Simulation summary

Cs3NaPb4 (space group Cmcm, no. 63) by r2SCAN => volume of the conventional unit cell 1448 Å³, number of formula units Z 4
Mg3SSe2 (space group Immm) by r2SCAN => cell volume 234.2 Å³, number of atoms in the cell 12
InGa2S2 (space group R3m, no. 160) by PBEsol => cell volume V (hexagonal axes) 300.7 Å³, number of formula units Z 3
FeIn2Cl8 (space group C2/m, no. 12) by r2SCAN+U+rVV10 => unit cell volume 639.3 Å³, number of formula units Z 2
CsRbBe2O3 (space group C2/m, no. 12) by r2SCAN+rVV10 => cell volume V 478.5 Å³, number of formula units Z 4, volume per atom 17.09 Å³
Pb2HfTiO6 (space group I4mm, no. 107) by r2SCAN => volume of the unit cell (20 atoms) 265.3 Å³, volume per atom 13.27 Å³
IrTeBr (space group P63mc, no. 186) by r2SCAN+D4 => unit cell volume (6 atoms) 154.3 Å³
Cd3Al3Sb3SO2 (space group Cm) by PBEsol => cell volume V 564.3 Å³, number of atoms in the cell 24, volume per atom 23.51 Å³